Simulation summary

Q: What does r²SCAN give for scandium nickel germanide (ScNiGe2) (Immm)?
A: The energy of formation is -0.62 eV per atom.

Task: estimate the r2SCAN, from the optical spectrum result for the Pd-Hg-Pb compound Pd9Hg2Pb (I4mm).
Answer: plasma energy of the free electrons 3.54 eV

Q: What does VASP (PBEsol) give for 10^18.4 cm⁻³ Ga-doped silicon grown at a temperature of 850 °C (remark: an upper limit)?
A: The log10 of the compensating charge per cm³ is 12.

Task: estimate the VASP (PBEsol with hybrid band edges) result for 35% AlAs-alloyed GaAs:Be (N_Be = 10^19.83 cm⁻³, T_growth = 875 °C, anion share = 0.6).
Answer: log10 of the holes per cm³ 19.54, acceptor level 0.0373 eV and supersaturation -0.0466 eV